Task: estimate the r2SCAN result for Ti₂Pd₃Pt₃ (P6₃/mmc, hexagonal).
Answer: elastic stiffness C11 385 GPa, elastic stiffness C12 154 GPa, elastic stiffness C13 149 GPa, elastic stiffness C33 389 GPa and elastic stiffness C44 86.0 GPa

Task: estimate the r2SCAN+rVV10 result for C₁₂H₁₃N₃S (P1̄, triclinic).
Answer: elastic stiffness C11 20.4 GPa, elastic stiffness C12 8.9 GPa, elastic stiffness C13 5.3 GPa, elastic stiffness C22 16.8 GPa, elastic stiffness C23 4.7 GPa and elastic stiffness C33 38.3 GPa

Q: What does r2SCAN give for CaRuRhC₂ (I4̄m2, tetragonal)?
A: The elastic stiffness C11 is 294 GPa, the elastic stiffness C12 is 163 GPa, the elastic stiffness C13 is 46.3 GPa, the elastic stiffness C33 is 150 GPa, the elastic stiffness C44 is 6.9 GPa and the elastic stiffness C66 is 185 GPa.

Q: What does r2SCAN give for KTl(CN)4 (I41/a)?
A: The elastic stiffness C16 is 1.1 GPa.

Q: What does r2SCAN+U+rVV10 give for Ga₂VBr₈ (C2/m, monoclinic)?
A: The elastic stiffness C44 is 5.6 GPa, the elastic stiffness C55 is 8.3 GPa, the elastic stiffness C66 is 7.2 GPa, the elastic stiffness C15 is -2.8 GPa, the elastic stiffness C25 is 0.6 GPa and the elastic stiffness C35 is 1.0 GPa.

Task: estimate the r2SCAN result for Pd₃Si (C2/m, monoclinic).
Answer: elastic stiffness C11 263 GPa, elastic stiffness C12 148 GPa, elastic stiffness C13 155 GPa, elastic stiffness C22 221 GPa, elastic stiffness C23 107 GPa and elastic stiffness C33 207 GPa

Q: What does r2SCAN+U give for Cu₃Mn(SeO₃)₄ (P1̄, triclinic)?
A: The elastic stiffness C45 is -1.5 GPa, the elastic stiffness C46 is 0.9 GPa and the elastic stiffness C56 is 2.7 GPa.

Task: estimate the r2SCAN result for Sr₂Pd₂Cu (Immm, orthorhombic).
Answer: elastic stiffness C11 107 GPa, elastic stiffness C12 57.4 GPa, elastic stiffness C13 32.2 GPa, elastic stiffness C22 94.9 GPa, elastic stiffness C23 33.1 GPa and elastic stiffness C33 96.6 GPa

Task: estimate the r2SCAN result for Y₃Au₂Ga₃ (Cmcm, orthorhombic).
Answer: elastic stiffness C44 51.1 GPa, elastic stiffness C55 58.3 GPa and elastic stiffness C66 51.7 GPa

Q: What does r2SCAN+rVV10 give for BaSrNiRh (R3m, rhombohedral)?
A: The elastic stiffness C11 is 78.9 GPa, the elastic stiffness C12 is 34.3 GPa, the elastic stiffness C13 is 4.1 GPa, the elastic stiffness C33 is 25.9 GPa, the elastic stiffness C44 is 1.4 GPa and the elastic stiffness C14 is 0.8 GPa.

Task: estimate the r2SCAN result for Ir₂InSi₂ (I4/mmm, tetragonal).
Answer: elastic stiffness C11 198 GPa, elastic stiffness C12 177 GPa, elastic stiffness C13 113 GPa, elastic stiffness C33 291 GPa, elastic stiffness C44 18.4 GPa and elastic stiffness C66 57.1 GPa

Q: What does r2SCAN give for TiCoCuIn (F4̄3m, cubic)?
A: The elastic stiffness C11 is 191 GPa, the elastic stiffness C12 is 110 GPa and the elastic stiffness C44 is 98.4 GPa.

Task: estimate the r2SCAN result for La₂PdCu₄Ga₃ (P4̄m2, tetragonal).
Answer: elastic stiffness C11 133 GPa, elastic stiffness C12 66.6 GPa, elastic stiffness C13 87.1 GPa, elastic stiffness C33 120 GPa and elastic stiffness C66 10.9 GPa

Q: What does r2SCAN give for MgPdAg2 (P4/mmm)?
A: The elastic stiffness C11 is 143 GPa, the elastic stiffness C12 is 94.5 GPa, the elastic stiffness C13 is 88.1 GPa, the elastic stiffness C33 is 143 GPa, the elastic stiffness C44 is 58.8 GPa and the elastic stiffness C66 is 60.8 GPa.

Q: What does r2SCAN+rVV10 give for C₂₀H₂₀Cl₂CoN₄O₁₀ (P1̄, triclinic)?
A: The elastic stiffness C44 is 22.8 GPa, the elastic stiffness C55 is 10.6 GPa, the elastic stiffness C66 is 4.5 GPa, the elastic stiffness C14 is 2.2 GPa, the elastic stiffness C15 is 3.6 GPa and the elastic stiffness C16 is 3.1 GPa.

Task: estimate the r2SCAN+rVV10 result for C₆H₈ClCuN₂ (C2/c, monoclinic).
Answer: elastic stiffness C44 4.3 GPa, elastic stiffness C55 8.6 GPa, elastic stiffness C66 6.5 GPa, elastic stiffness C15 0.4 GPa, elastic stiffness C25 0.0 GPa and elastic stiffness C35 -11.7 GPa

Task: estimate the r2SCAN result for Y₂PdZn₄Ga₃ (P4̄m2, tetragonal).
Answer: elastic stiffness C11 133 GPa, elastic stiffness C12 59.4 GPa, elastic stiffness C13 80.2 GPa, elastic stiffness C33 139 GPa, elastic stiffness C44 39.2 GPa and elastic stiffness C66 41.5 GPa

Q: What does r2SCAN give for Mg₄Ni₂GaAl (P6̄m2, hexagonal)?
A: The elastic stiffness C11 is 151 GPa, the elastic stiffness C12 is 70.6 GPa, the elastic stiffness C13 is 41.6 GPa, the elastic stiffness C33 is 100 GPa and the elastic stiffness C44 is 58.1 GPa.

Task: estimate the r2SCAN+rVV10 result for C12H12BN8Tl (P-1).
Answer: elastic stiffness C11 22.4 GPa, elastic stiffness C12 7.6 GPa, elastic stiffness C13 10.9 GPa, elastic stiffness C22 23.5 GPa, elastic stiffness C23 5.6 GPa and elastic stiffness C33 31.4 GPa

Task: estimate the r2SCAN+rVV10 result for FrAcS2 (R-3m).
Answer: elastic stiffness C11 70.4 GPa, elastic stiffness C12 22.8 GPa, elastic stiffness C13 24.4 GPa, elastic stiffness C33 62.4 GPa, elastic stiffness C44 20.1 GPa and elastic stiffness C14 8.2 GPa

Q: What does r2SCAN+rVV10 give for NbSe2Br2 (P-1)?
A: The elastic stiffness C44 is 6.5 GPa, the elastic stiffness C55 is 8.2 GPa, the elastic stiffness C66 is 40.6 GPa, the elastic stiffness C14 is -1.0 GPa, the elastic stiffness C15 is -1.3 GPa and the elastic stiffness C16 is 0.7 GPa.

Task: estimate the r2SCAN result for Sr4In3Ge (Pmm2).
Answer: elastic stiffness C44 16.6 GPa, elastic stiffness C55 26.4 GPa and elastic stiffness C66 31.6 GPa

Q: What does r2SCAN give for Bi₃HfNbO₉ (P2₁, monoclinic)?
A: The elastic stiffness C46 is -1.7 GPa.

Q: What does r2SCAN+U give for AlTi₂O₄ (I4̄, tetragonal) (remark: elastically unstable)?
A: The elastic stiffness C11 is 322 GPa, the elastic stiffness C12 is 146 GPa, the elastic stiffness C13 is 140 GPa, the elastic stiffness C33 is 292 GPa, the elastic stiffness C44 is 23.0 GPa and the elastic stiffness C66 is 95.0 GPa.

Q: What does r2SCAN+rVV10 give for C₈H₁₂ClCu (P1̄, triclinic)?
A: The elastic stiffness C24 is 3.4 GPa, the elastic stiffness C25 is -0.1 GPa, the elastic stiffness C26 is -1.3 GPa, the elastic stiffness C34 is -0.4 GPa, the elastic stiffness C35 is 2.0 GPa and the elastic stiffness C36 is -2.0 GPa.

Task: estimate the r2SCAN+U result for SrNiCo₂F₈ (P2/m, monoclinic).
Answer: elastic stiffness C44 23.7 GPa, elastic stiffness C55 76.1 GPa, elastic stiffness C66 30.4 GPa, elastic stiffness C15 5.5 GPa, elastic stiffness C25 23.7 GPa and elastic stiffness C35 10.6 GPa

Task: estimate the r2SCAN result for Ca₄Mg₃H₁₄ (P6̄2m, hexagonal).
Answer: elastic stiffness C11 93.2 GPa, elastic stiffness C12 24.5 GPa, elastic stiffness C13 32.1 GPa, elastic stiffness C33 86.6 GPa and elastic stiffness C44 40.5 GPa

Q: What does r2SCAN give for TiTaCrRh (P4mm, tetragonal)?
A: The elastic stiffness C11 is 362 GPa, the elastic stiffness C12 is 152 GPa, the elastic stiffness C13 is 139 GPa, the elastic stiffness C33 is 375 GPa, the elastic stiffness C44 is 47.6 GPa and the elastic stiffness C66 is 62.7 GPa.

Task: estimate the r2SCAN+U result for BaCoRhO₆ (P1, triclinic).
Answer: elastic stiffness C44 35.9 GPa, elastic stiffness C55 33.8 GPa, elastic stiffness C66 50.5 GPa, elastic stiffness C14 -0.4 GPa, elastic stiffness C15 17.6 GPa and elastic stiffness C16 5.7 GPa

Task: estimate the r2SCAN result for PtP₂O₆ (Pmna, orthorhombic).
Answer: elastic stiffness C44 15.4 GPa, elastic stiffness C55 9.0 GPa and elastic stiffness C66 25.4 GPa

Task: estimate the r2SCAN result for LaCuW2O8 (P-1).
Answer: elastic stiffness C24 2.7 GPa, elastic stiffness C25 7.9 GPa, elastic stiffness C26 -34.8 GPa, elastic stiffness C34 6.8 GPa, elastic stiffness C35 -13.8 GPa and elastic stiffness C36 -17.6 GPa

Q: What does r2SCAN+rVV10 give for Sn6AsSe3S2 (C2/m)?
A: The elastic stiffness C46 is 20.6 GPa.